crystal  space group  method  result
Y₇SiSe₅  Cmcm  r²SCAN  Y–Se nearest-neighbor distance 2.79 Å; Y–Si nearest-neighbor distance 2.88 Å
Cr₃PdP₄  Pm  r²SCAN  Cr–P nearest-neighbor distance 2.32 Å; Pd–P nearest-neighbor distance 2.42 Å
Y2In5Sn  Pbam  r²SCAN  Y–Sn nearest-neighbor distance 3.20 Å; distance between nearest indium atoms 3.23 Å
Pt5AlGe  P4/mmm  r²SCAN  Pt–Ge nearest-neighbor distance 2.53 Å; Pt–Al nearest-neighbor distance 2.76 Å; distance between nearest platinum atoms 2.76 Å
C₁₆H₂₀N₁₀O₈Zn  P1̄  r2SCAN+rVV10  O–H nearest-neighbor distance 0.98 Å; C–H nearest-neighbor distance 1.08 Å; C–O nearest-neighbor distance 1.24 Å; distance between nearest nitrogen atoms 1.31 Å; C–N nearest-neighbor distance 1.33 Å; distance between nearest carbon atoms 1.39 Å
CdBiSb  P-1  r2SCAN+rVV10  Cd–Sb nearest-neighbor distance 2.82 Å; Cd–Bi nearest-neighbor distance 2.94 Å
Zr₆C₃O₂N  C2/m  r²SCAN  Zr–C nearest-neighbor distance 2.26 Å; Zr–N nearest-neighbor distance 2.31 Å; Zr–O nearest-neighbor distance 2.38 Å
Zr₆RhAl₂  P6̄2m  r²SCAN  Zr–Rh nearest-neighbor distance 2.67 Å; Zr–Al nearest-neighbor distance 2.96 Å
Ti₂NbIn₂  C2/m  r²SCAN  Ti–Nb nearest-neighbor distance 2.74 Å; Ti–In nearest-neighbor distance 2.95 Å
CoNi14Zn  Amm2  r²SCAN  Co–Ni nearest-neighbor distance 2.46 Å; distance between nearest nickel atoms 2.46 Å; Ni–Zn nearest-neighbor distance 2.46 Å
Mg₁₄AlBi  Amm2  r²SCAN  Mg–Al nearest-neighbor distance 3.11 Å; distance between nearest magnesium atoms 3.12 Å; Mg–Bi nearest-neighbor distance 3.15 Å
Li₂FeGaO₄  P2/m  r2SCAN+U  Ga–O nearest-neighbor distance 2.00 Å; Fe–O nearest-neighbor distance 2.03 Å; Li–O nearest-neighbor distance 2.13 Å
Li₃GaRh₂O₆  C2/m  r²SCAN  Ga–O nearest-neighbor distance 2.01 Å; Rh–O nearest-neighbor distance 2.05 Å; Li–O nearest-neighbor distance 2.14 Å
holmium dodecaboride  Fm3̄m  r²SCAN  distance between nearest boron atoms 1.71 Å; Ho–B nearest-neighbor distance 2.78 Å
Na₂HfTe₂S  C2/m  r2SCAN+rVV10  Hf–S nearest-neighbor distance 2.53 Å; Hf–Te nearest-neighbor distance 2.89 Å; Na–S nearest-neighbor distance 2.97 Å; Na–Te nearest-neighbor distance 3.06 Å
Mg5Pd6Sn  Cmmm  r²SCAN  Mg–Pd nearest-neighbor distance 2.73 Å; Pd–Sn nearest-neighbor distance 2.76 Å